Compound	Symmetry	Method	Remark	Result
Cu₂ZnGeSeSTe₂	Cm, monoclinic	r2SCAN meta-GGA	-	conventional cell volume (Z = 2) 376.3 Å³
silver mercury lead telluride (Ag₂HgPbTe₄)	I4̄2m, tetragonal	HSE06 hybrid DFT	-	conventional cell volume 557.3 Å³; number of formula units Z 2
LuMg₃ intermetallic	Pm3̄m, cubic	revPBE	-	conventional cell volume (4 atoms) 100.2 Å³
BeAl₂SiO₆	P2₁/c, monoclinic	r2SCAN+rVV10	-	cell volume V 339.2 Å³; number of formula units Z 4; volume per atom 8.480 Å³
alpha-GeTe	-	DFT (PBEsol)	-	unit-cell volume (hexagonal axes) 157.4 Å³; number of formula units Z 3
BaPb(BO3)2	R-3	DFT (PBE)	-	conventional cell volume (hexagonal axes) 426.0 Å³; number of formula units Z 3; volume per atom 14.20 Å³
BaSe3	Pc	DFT (PBEsol)	-	volume of the unit cell 242.4 Å³; number of atoms in the cell 8
Ga₇NP₆	I4̄m2, tetragonal	HSE06 hybrid DFT	-	unit cell volume (Z = 2) 528.5 Å³; volume per atom 18.87 Å³
ScB₃N₄	P4̄3m, cubic	DFT (PBEsol)	-	volume of the conventional unit cell 61.63 Å³; number of formula units Z 1; volume per atom 7.704 Å³
hafnium niobium oxide (HfNbO₄)	R3̄m, rhombohedral	DFT (PBE)	-	volume of the unit cell (hexagonal axes, 18 atoms) 192.0 Å³; volume per atom 10.67 Å³
MgMn2Ni3Ge3	Pnma	r2SCAN meta-GGA	-	volume of the conventional unit cell (Z = 4) 505.8 Å³
SrYNi intermetallic	Cmcm, orthorhombic	r2SCAN meta-GGA	-	volume of the unit cell (12 atoms) 365.9 Å³
lead cadmium sulfide (Pb₄CdS₅)	I4/m, tetragonal	r2SCAN+SOC	-	volume of the unit cell (20 atoms) 508.2 Å³
TiNbWAl₅ intermetallic	P4/mmm, tetragonal	DFT (PBEsol)	-	unit cell volume (Z = 1) 125.1 Å³
In₃SbS₄	I4̄2m, tetragonal	MACE-MPA-0 (machine-learned potential)	doubtful: it relaxed to a cell whose proportions differ from the given one's by over 8%	cell volume V (16 atoms) 516.8 Å³; volume per atom 32.30 Å³
copper cadmium sulfide (Cu₂CdS₄)	I4₁/a, tetragonal	DFT (PBEsol)	-	conventional cell volume (Z = 4) 493.1 Å³
barium strontium titanium oxide (BaSrTi₂O₆)	P4mm, tetragonal	PBE+U	-	unit cell volume 127.6 Å³; number of atoms in the cell 10
sodium cobalt sulfide (Na₂Co₃S₄)	Cm, monoclinic	r2SCAN meta-GGA	-	cell volume V 345.4 Å³; number of formula units Z 2
Ca₃Ag₂ intermetallic	Immm, orthorhombic	PET-OMAD-S (machine-learned potential)	-	cell volume 279.9 Å³; number of formula units Z 2
Hf₃ZrRu₄ intermetallic	C2/m, monoclinic	DFT (PBEsol)	-	cell volume V (32 atoms) 531.2 Å³; volume per atom 16.60 Å³
L12 NbAl₃	-	HSE06 hybrid DFT	-	unit cell volume (4 atoms) 62.43 Å³
C5H5Cl2Ru	C2/c	r2SCAN+rVV10	-	unit cell volume 1238 Å³; number of atoms in the cell 104
Ca₅N₂S₂	C2/m, monoclinic	r2SCAN+D4	-	conventional cell volume 368.3 Å³; number of atoms in the cell 18
BeZnGaAlSbAsTe2	R3m	r2SCAN+rVV10	-	conventional cell volume (hexagonal axes, Z = 3) 610.1 Å³